r2SCAN+rVV10 predicts that needle-like SrHfSe3 (space group Pnma) has an energy above hull of 25 meV/atom, a cohesive energy of 5.20 eV/atom, a density of 6.41 g/cm³ and a formation energy with spin-orbit coupling of -1.855 eV/atom.

r2SCAN+rVV10 gives the (01-13) surface of Pb3Te2Se (space group P-3m1) a surface energy of 0.39 J/m².

r²SCAN gives Hf2BN (space group Cmcm) a shear modulus of 148 GPa and a Young's modulus of 368 GPa.

r2SCAN+U gives YCrP2O8 (space group P-3m1) a shear modulus of 59.9 GPa, a Young's modulus of 156 GPa, a Poisson ratio of 0.30, a density of 3.86 g/cm³, a hydrostatic bulk modulus of 131 GPa and a universal anisotropy index of 1.7.

r²SCAN gives Ba at the Hf position complexed with Zr at the Hf position (Ba_Hf–Zr_Hf) in baddeleyite-type hafnium dioxide (remark: the host may rearrange around Ba_Hf–Zr_Hf(0)) a metastable transition level above valence band (0/-1) of 0.70 eV.

HSE12s predicts that L12 Mn3Ge (space group Pm-3m) (remark: doubtful; without LO-TO splitting) has a highest zone-center phonon frequency of 219 cm⁻¹.

r2SCAN+U+rVV10 predicts that TiMn3O8 (space group R-3m) has a quadrupole coupling size (Ti) of 35.0 MHz and a highest NQR line (Ti) of 7.51 MHz.

optB86b-vdW gives CdSiAsP (space group I212121) a formation energy of -0.13 eV per atom.

vdW-DF2 predicts that FeTa7 (space group I4/mmm) has a volume of 18.3 Å³ per atom.

MACE-MPA-0+D3(BJ) (machine-learned potential) predicts that In2TeS4 (space group C2/m) (-2.25% biaxial strain in the (001) plane) has a lowest optical phonon at the zone centre (negative if imaginary) of 39.06 cm⁻¹.

r²SCAN gives WVSi2 (space group Pm) a formation energy of -0.38 eV per atom.

GGA-PBEsol predicts that CuNi2Hf3 (space group P4/mmm) has a lowest optical phonon at the zone centre (negative if imaginary) of 57.56 cm⁻¹.

HSE predicts that Si2H2S3 (space group P-421c) has a calculated least direct gap of 4.24 eV and a calculated band gap with spin-orbit coupling of 4.24 eV.

r²SCAN gives In2Pd4MgY (space group R-3m) a formation energy of -0.77 eV per atom.

r2SCAN+rVV10 gives Sb3Te2Se2 (space group C2/m) a mean Bader charge (Sb) of 0.69 e, a mean Bader charge (Te) of -0.35 e and a mean Bader charge (Se) of -0.68 e.

r2SCAN and r2SCAN+rVV10 predicts that Ag3VSe2S2 (space group Cmm2) has a largest Pockels coefficient of 1.31 pm/V, a largest n3r of 18.4 pm/V and a largest n3r over the permittivity along the field of 2.90 pm/V.

r2SCAN+rVV10 gives Y6Sb3As2Se (space group C2/m) (remark: metallic, and in good metals electrons carry most of the heat) a bulk over shear modulus of 1.52, a longitudinal sound speed of 4.90 km/s, a transverse sound speed of 2.90 km/s, a mean sound speed of 3.21 km/s, a Debye temperature of 320 K and a minimum lattice thermal conductivity of 0.66 W/(m K).

diffusion Monte Carlo on cohesion (with LDA's fixed nodes) gives Be2PN3 (space group Cmc21) a cohesive energy by diffusion Monte Carlo of 5.26 eV per atom.

DFT-LDA gives Al4CoNi2 (space group R-3m) a density of states within about 0.2 eV of the Fermi level of 0.749 states/eV per atom.

r²SCAN predicts that In4Pd4Sr3 (space group Immm) has an elastic constant (C11) of 84.5 GPa, an elastic constant (C12) of 68.2 GPa, an elastic constant (C13) of 52.3 GPa, an elastic constant (C22) of 90.2 GPa, an elastic constant (C23) of 36.8 GPa and an elastic constant (C33) of 112 GPa.

r²SCAN predicts that Mg14NiZn (space group Amm2) has a nearest neighbours (Mg–Ni) of 2.77 Å, a nearest neighbours (Mg–Zn) of 2.81 Å and a nearest neighbours (Mg–Mg) of 2.95 Å.

r2SCAN+rVV10 gives BeTmCsSe3 (space group P21/m) (remark: 4f levels left out) an energy above hull of 26 meV/atom and a density of 5.27 g/cm³.

r²SCAN predicts that N on O's site next to a vacancy of O in hexagonal La2O3 (space group P-3m1) (remark: N_O–v_O(+6) has rearranged away from the named sites; N_O–v_O(+6) may not be converged; a level of N_O–v_O may be missing) has a metastable transition level above valence band (+6/+5) of 1.08 eV.

r²SCAN predicts that Ti2Hf3Ge3 (space group P63/mcm) has a formation energy of -0.81 eV per atom.